Computed values

CCr2 in Pnnm, (101) surface, terminated by Cr over C
functional: r²SCAN
Cr surface-atom displacement along the outward normal, referenced to the slab center: -0.19 Å

Cl6MoRb in C2/c
functional: r²SCAN+U+rVV10
magnetic moment: 0.12 μB per atom

MoPt3 in R-3m
functional: EAM (force field)
lowest zone-center optical phonon frequency (negative if imaginary): 45.31 cm-1

B1 AsTh
functional: r²SCAN+rVV10
6d orbital population per Th atom (occupied states): 2.7
5f orbital population per Th atom (occupied states): 0.5
Th 5f-band center vs. EF (occupied states): -1.92 eV
4s orbital population per As atom (occupied states): 1.4
As 4s-band center vs. EF (occupied states): -11.04 eV
4p orbital population per As atom (occupied states): 3.6

FeNbTi in Imma
functional: HSE06
remark: without LO-TO splitting
highest optical phonon frequency at Γ: 357 cm-1

Mo5PtTa6 in Immm
functional: r²SCAN
elongation of the Wulff polyhedron: 1.01
equilibrium morphology flatness: 1.02
surface energy weighted by Wulff facet area fractions: 2.98 J/m2
nanoparticle formation energy (size 5 nm): 0.078 eV atom⁻¹
sphericity of the equilibrium crystal shape: 0.95

C5H12ClGaO in P21/c
functional: r²SCAN+rVV10
average volume per atom: 10.2 Å³ per atom

Br6LiOs in R-3m, at 1 gigapascals
functional: LDA
N(E) within ~0.2 eV of EF: 1.027 states/eV per atom
degree of spin polarisation around EF: 9.59 %
largest on-site spin moment: 0.783 Bohr magnetons

Co3Ga2Zn in P4/mmm, (001) surface, terminated by Zn over Co
functional: r²SCAN
WF: 3.65 eV

MgLa2MoO6 in C2/m, Au substituting for Mg, 1 in 4
functional: PBEsol
N(E) within ~0.4 eV of EF: 0.337 states/eV per atom
degree of spin polarisation around EF: 85.63 %
total magnetic moment per cell: 7 Bohr magnetons
largest on-site spin moment: 0.911 Bohr magnetons

NiPSe3 in R-3, free-standing 2D crystal, 1-layer-thick film
functional: HSE06+D3
remark: not the ground state
surface ionization potential (IP): 5.79 eV

CdCl8In3Na3 in R-3m
functional: r²SCAN+rVV10
4d orbital population per Cd atom (occupied states): 10
barycentre of the filled part of the Cd 4d band referenced to the valence band edge Ev: -7.56 eV
5s orbital population per In atom (occupied states): 1.9
barycentre of the filled part of the In 5s band referenced to the valence band edge Ev: -1.99 eV
5p orbital population per In atom (occupied states): 0.8
3p orbital population per Cl atom (occupied states): 5.6

Rh5Sn3 in Cmmm
functional: r²SCAN
lowest zone-center optical phonon frequency (negative if imaginary): 68.45 cm-1

BHoO3 in R-3c
functional: r²SCAN
aa component of the lattice thermal conductivity tensor at 300 K (BTE with r2SCAN force constants): 5.55 W m⁻¹ K⁻¹
κL along b at 300 K (r2SCAN, phonon BTE): 5.55 W m⁻¹ K⁻¹
lattice contribution to the c-axis thermal conductivity at 300 K from Boltzmann transport theory at the r2SCAN level: 5.69 W m⁻¹ K⁻¹
Λ50 at 300 K (phonon BTE, r2SCAN): 20.8 nm
lattice contribution to the thermal conductivity at 300 K (directional average, single isotope per element, r2SCAN + BTE): 5.71 W m⁻¹ K⁻¹
four-phonon contribution to the total scattering rate of heat-carrying phonons at 300 K (BTE, r2SCAN): 7.0 %

F5Ge2O in C2/m
functional: r²SCAN
average volume per atom: 11.4 Å³ per atom

B3InP3Sb in P3m1
functional: HSE06
elastic stiffness c33: 319.1 GPa
elastic stiffness c44: 65.35 GPa
Voigt-Reuss-Hill Poisson ratio ν_VRH: 0.239
empirical-model Hv: 10.39 GPa
longitudinal sound velocity vl (polycrystalline): 6.558 km s⁻¹
S-wave velocity of the polycrystalline material: 3.842 km s⁻¹

Ba5Mo2O10 in Cc
functional: HSE06
computed Eg^dir: 1.88 eV

CNb2Si in P63/mmc, (11-20) surface, t_film = 6.4 Å
functional: r²SCAN+D3(BJ)+SOC
WF: 3.97 eV

VPdAu in I4mm
functional: r²SCAN
shear modulus G: 58.0 GPa
E: 155 GPa
Poisson's ratio σ: 0.33
volumetric mass density: 12.6 g cm⁻³
inverse volume compressibility: 154 GPa
AU: 0.59

zinc-blende BP in F-43m, V_{P}
functional: r²SCAN with HSE06 band edges
remark: further charges may be stable
(1+/1-) CTL above the VBM: 0.88 eV
(1+/1-) CTL below the CBM: 1.08 eV
(1-/2-) CTL above the VBM: 1.49 eV
(1-/2-) CTL below the CBM: 0.47 eV

MoO4Sc in Pbcn
functional: r²SCAN+U
Neel temperature: 59 K
mean-field transition temperature TMF: 97 K
ΘCW: 88 K
magnon band width: 97 meV
speed of the fastest magnons: 4.4 km s⁻¹
minimum spin-wave velocity: 1.6 km s⁻¹

AsNi3Ti2Zr in Pmm2
functional: r²SCAN
remark: the magnetic order is undecided
site magnetic moment (max.): 0.61 Bohr magnetons
magnetic polarization J: 0.02 T
absolute value of the spin polarization at EF: 2 %
energy of the lowest non-ferromagnetic order relative to the ferromagnetic state: 4 meV per magnetic atom

RuCo3GeSi3 in R3, -2% biaxial strain in the (0001) plane
functional: LDA
magnetic moment: 0.06 μB per atom

Sc3AsSe2 in C2/m
functional: r²SCAN
remark: metallic, and in good metals electrons carry most of the heat
B/G ratio: 1.62
longitudinal sound velocity vL: 5.63 km s⁻¹
shear sound velocity: 3.28 km s⁻¹
average speed of sound: 3.63 km s⁻¹
T_Debye: 395 K
minimal lattice thermal conductivity (k_min): 0.91 W m⁻¹ K⁻¹

B-O5Ta2, Mo_{Ta}
functional: r²SCAN with HSE06 band edges
emission linewidth at 300 K for hole capture by the 0 charge state: 0.68 eV

AsTeZr in Immm
functional: r²SCAN
D(EF): 0.12 per eV per atom

PaS8Sc3Tl3 in R-3m, temp. 600 K
functional: r²SCAN+rVV10
frequency at which the normalised accumulated lattice thermal conductivity reaches 50%: 68 cm-1
frequency at which the normalised accumulated lattice thermal conductivity reaches 90%: 249 cm-1

orthorhombic Sb2Se3 in Pnma
functional: BLYP
remark: it relaxed far from the starting structure
a: 19.690 Å
unit-cell edge length b: 4.136 Å
cell parameter along the c axis: 11.587 Å
experiment: a = 11.68 Å (300 K, on the paper's own axes)

NpSi in Cmcm
functional: r²SCAN
interband ε2 at 0.5 eV: 54
interband ε2 at 0.75 eV: 38
interband ε2 at 1 eV: 29
interband ε2 at 1.25 eV: 25
interband ε2 at 1.5 eV: 21
interband ε2 at 2 eV: 16

AlAsCdSe in P3m1
functional: r²SCAN
volumetric mass density: 4.79 g cm⁻³
ΔE vs. competing phases: 18 meV per atom
cohesive energy: 3.19 eV atom⁻¹

KTaO3/Ba0.5Pb0.5TiO3 on SrTiO3(001)
functional: a dielectric-dependent hybrid with spin–orbit coupling
valence-band offset (KTaO3 minus Ba0.5Pb0.5TiO3): -1.270 eV
computed band gap Eg of KTaO3: 3.854 eV
computed band gap Eg of Ba0.5Pb0.5TiO3: 2.465 eV

Hf3N2O3 in Cm, Hf_{i}
functional: r²SCAN with HSE06 band edges
unpaired-spin count for q = +4: 0.00
unpaired-spin count for q = +3: 1
unpaired-spin count for q = +2: 0.00
unpaired-spin count for q = +1: 1
unpaired-spin count for q = 0: 0.00
unpaired-spin count for q = -1: 1